First-principles data

* CaMgZn (Pnma): r2SCAN interband ε2 (0.5 eV) 115, interband ε2 (0.75 eV) 53, interband ε2 (1 eV) 32, interband ε2 (1.25 eV) 29, interband ε2 (1.5 eV) 24, interband ε2 (2 eV) 8.9
* Ti₂Pd₅Pt (Pbam): r2SCAN interband ε2 (3 eV) 32, interband ε2 (5 eV) 6.2
* BiAs (Fm-3m): r²SCAN+rVV10 interband ε2 (3 eV) 2.4, interband ε2 (5 eV) 0.51
* Mg₃In (Pmmm): r2SCAN interband ε2 (3 eV) 4.4, interband ε2 (5 eV) 0.85
* ScMn₄Al₈ (I4/mmm): r2SCAN interband ε2 (0.5 eV) 66, interband ε2 (0.75 eV) 49, interband ε2 (1 eV) 42, interband ε2 (1.25 eV) 34, interband ε2 (1.5 eV) 29, interband ε2 (2 eV) 23
* La₃MgCo (C2/m): r2SCAN interband ε2 (0.5 eV) 94, interband ε2 (0.75 eV) 58, interband ε2 (1 eV) 43, interband ε2 (1.25 eV) 32, interband ε2 (1.5 eV) 25, interband ε2 (2 eV) 21
* Ca₃AgZn₂ (P4/mmm): r2SCAN interband ε2 (0.5 eV) 38, interband ε2 (0.75 eV) 22, interband ε2 (1 eV) 9.3, interband ε2 (1.25 eV) 6.1, interband ε2 (1.5 eV) 4.1, interband ε2 (2 eV) 4.5
* SrPd₂In₂ (P4/nmm): r2SCAN interband ε2 (3 eV) 5.3, interband ε2 (5 eV) 4.6
* Li₆CrH₈ (Fm3̄m): r2SCAN interband ε2 (0.5 eV) 13, interband ε2 (0.75 eV) 6.9, interband ε2 (1 eV) 2.6, interband ε2 (1.25 eV) 0.60, interband ε2 (1.5 eV) 0.35, interband ε2 (2 eV) 0.52
* Ti₆In₂C (Fm3̄m): r2SCAN interband ε2 (0.5 eV) 50, interband ε2 (0.75 eV) 38, interband ε2 (1 eV) 23, interband ε2 (1.25 eV) 22, interband ε2 (1.5 eV) 27, interband ε2 (2 eV) 25
* Mg₂Ru₅B₄ (Pbam): r2SCAN interband ε2 (3 eV) 17, interband ε2 (5 eV) 9.3
* Y2CrZnC (P4/mmm): r2SCAN interband ε2 (3 eV) 11, interband ε2 (5 eV) 5.7
* CaPtIn5 (P4/mmm): r2SCAN interband ε2 (3 eV) 14, interband ε2 (5 eV) 4.9
* Ag₂AuSnSe₄ (I4̄2m): r²SCAN+rVV10 interband ε2 (3 eV) 3.7, interband ε2 (5 eV) 6.1
* Sc₃AuO (I4/mcm): r2SCAN interband ε2 (3 eV) 12, interband ε2 (5 eV) 7.7
* Sr2Sn3Ge (Imm2): r2SCAN interband ε2 (3 eV) 9.8, interband ε2 (5 eV) 5.8
* HfTi₂Mo (P4/mmm): r2SCAN interband ε2 (0.5 eV) 74, interband ε2 (0.75 eV) 52, interband ε2 (1 eV) 29, interband ε2 (1.25 eV) 23, interband ε2 (1.5 eV) 26, interband ε2 (2 eV) 22
* Nb₃B₂As (P6₃/mmc): r2SCAN interband ε2 (3 eV) 18, interband ε2 (5 eV) 14
* Ag₄AuSb (Pm): r2SCAN interband ε2 (0.5 eV) 76, interband ε2 (0.75 eV) 53, interband ε2 (1 eV) 37, interband ε2 (1.25 eV) 43, interband ε2 (1.5 eV) 28, interband ε2 (2 eV) 15
* Ag₂Nb₃AsS₆ (Amm2): r2SCAN interband ε2 (0.5 eV) 22, interband ε2 (0.75 eV) 10, interband ε2 (1 eV) 5.2, interband ε2 (1.25 eV) 2.3, interband ε2 (1.5 eV) 0.74, interband ε2 (2 eV) 8.0
* La₂Pd₃Sn₂ (C2/m): r2SCAN interband ε2 (3 eV) 11, interband ε2 (5 eV) 7.4
* Zr₄AuC₃ (P6₃/mmc): r2SCAN interband ε2 (0.5 eV) 45, interband ε2 (0.75 eV) 37, interband ε2 (1 eV) 30, interband ε2 (1.25 eV) 32, interband ε2 (1.5 eV) 19, interband ε2 (2 eV) 17
* Pt₃As₂ (Ibam): r2SCAN interband ε2 (0.5 eV) 50, interband ε2 (0.75 eV) 47, interband ε2 (1 eV) 46, interband ε2 (1.25 eV) 42, interband ε2 (1.5 eV) 33, interband ε2 (2 eV) 19
* BaNiZnGa₂ (P4/mmm): r2SCAN interband ε2 (0.5 eV) 27, interband ε2 (0.75 eV) 23, interband ε2 (1 eV) 31, interband ε2 (1.25 eV) 29, interband ε2 (1.5 eV) 21, interband ε2 (2 eV) 30
* Ir5Zn2GaB2 (P4/mbm): r2SCAN interband ε2 (3 eV) 13, interband ε2 (5 eV) 10
* AuZn₃ (P6₃/mmc): r2SCAN interband ε2 (3 eV) 11, interband ε2 (5 eV) 3.0
* TbPdIn (P-62m): r2SCAN interband ε2 (0.5 eV) 34, interband ε2 (0.75 eV) 27, interband ε2 (1 eV) 27, interband ε2 (1.25 eV) 29, interband ε2 (1.5 eV) 18, interband ε2 (2 eV) 15
* CuSnSb₂ (I4̄2d): r²SCAN+rVV10 interband ε2 (3 eV) 14, interband ε2 (5 eV) 8.1
* CaScSn (P4/nmm): r2SCAN interband ε2 (3 eV) 10, interband ε2 (5 eV) 6.4
* Cu₆ZnAl₅ (Immm): r2SCAN interband ε2 (3 eV) 14, interband ε2 (5 eV) 5.4
* SrAg9Zn3 (C2/m): r2SCAN interband ε2 (3 eV) 3.1, interband ε2 (5 eV) 4.2
* Y₂TiRh₄P₃ (P4̄m2): r2SCAN interband ε2 (3 eV) 16, interband ε2 (5 eV) 8.6